{"formula": "quartz (SiO2)", "sg": "P3221", "case": "hafnium substituting for silicon paired with copper at an interstitial site", "xc": "HSE06", "total magnetic moment in charge state +2 [Bohr magnetons]": 1, "total magnetic moment in charge state +1 [Bohr magnetons]": 0}